Computed values

| Crystal | Space group | Functional | Remark | Result |
|---|---|---|---|---|
| Sc6SiSe5 | C2/m | SevenNet-l3i5 (machine-learned potential) | - | volume of the conventional unit cell 491.8 Å³; number of formula units Z 2; volume per atom 20.49 Å³ |
| Ca₂₇Mn₄SnO₃₂ (calcium manganese tin oxide) | Cmmm | r²SCAN+U | - | volume of the conventional unit cell (Z = 2) 1728 Å³ |
| MnBaAs₂O₈ | C2/m | PET-OMat-S (machine-learned potential) | not the ground state | volume of the conventional unit cell (Z = 2) 355.7 Å³; volume per atom 14.82 Å³ |
| HfGeSi₂O₈ | P1 | PBE | - | volume of the conventional unit cell (Z = 2) 246.4 Å³ |
| SrZrNi₂As₂ (strontium zirconium nickel arsenide) | P3̄m1 | r²SCAN+rVV10 | - | volume of the conventional unit cell 109.9 Å³; number of atoms in the cell 6 |
| ZnSb₂ (zinc antimonide) | P2₁/c | HSE06 | - | volume of the conventional unit cell (Z = 8) 753.4 Å³ |
| intermetallic TaCo₄Cu | F4̄3m | r2SCAN | - | volume of the conventional unit cell (24 atoms) 289.4 Å³; volume per atom 12.06 Å³ |
| Ru₂BaGeP | I4mm | PET-OMat-S (machine-learned potential) | - | volume of the conventional unit cell 211.7 Å³; number of formula units Z 2 |
| Na₂BaV₂O₇ (sodium barium vanadium oxide) | R32 | r2SCAN | - | volume of the conventional unit cell (hexagonal axes, 36 atoms) 702.4 Å³; volume per atom 19.51 Å³ |
| RbKIn₂Br₄ (rubidium potassium indium bromide) | P2/m | r²SCAN+rVV10 | - | volume of the conventional unit cell (8 atoms) 293.3 Å³ |
| PtTa₂Te₆ (platinum tantalum telluride) | P1̄ | r²SCAN+D3(BJ) | - | volume of the conventional unit cell (Z = 1) 244.0 Å³ |
| YHF | F4̄3m | r2SCAN | - | volume of the conventional unit cell 156.8 Å³; number of atoms in the cell 12 |
| Ga4P3As | I-42m | r2SCAN | - | volume of the conventional unit cell 333.1 Å³; number of atoms in the cell 16; volume per atom 20.82 Å³ |
| GaAs (gallium arsenide) | - | Tersoff (force field) | - | volume of the conventional unit cell 180.6 Å³; number of atoms in the cell 8 |
| Zn₂In₂S₅ (zinc indium sulfide) | R3m | PET-OMAD-S+D3(BJ) (machine-learned potential) | - | volume of the conventional unit cell (hexagonal axes, 27 atoms) 565.0 Å³ |
| hexagonal diamond Si | P6₃/mmc | LDA | - | volume of the conventional unit cell 79.69 Å³; number of atoms in the cell 4; volume per atom 19.92 Å³ |
| GdYFe2O6 | Pmc21 | r2SCAN | - | volume of the conventional unit cell 226.8 Å³; number of atoms in the cell 20; volume per atom 11.34 Å³ |
| Mn2Fe2PdNi | P2/m | MACE-MPA-0 (machine-learned potential) | - | volume of the conventional unit cell 74.80 Å³; number of atoms in the cell 6 |
| Hf₂GeN | P6₃/mmc | r2SCAN | - | volume of the conventional unit cell (8 atoms) 121.4 Å³ |
| intermetallic TaNbPd₂ | P4/mmm | SG4 | - | volume of the conventional unit cell 63.01 Å³; number of formula units Z 1; volume per atom 15.75 Å³ |
| Au₂Cs₆IBr₃ | C2 | PBEsol | - | volume of the conventional unit cell 1143 Å³; number of atoms in the cell 24 |
| cubic antiperovskite CuMn₃N | - | MACE-MPA-0 (machine-learned potential) | not the ground state | volume of the conventional unit cell 55.45 Å³; number of formula units Z 1 |
| intermetallic NiAl₂ | Fm3̄m | OFR2 | - | volume of the conventional unit cell 178.0 Å³; number of formula units Z 4 |
| Rb₂TlTb₃S₆ (rubidium thallium terbium sulfide) | C2/m | r2SCAN | - | volume of the conventional unit cell 653.4 Å³; number of formula units Z 2 |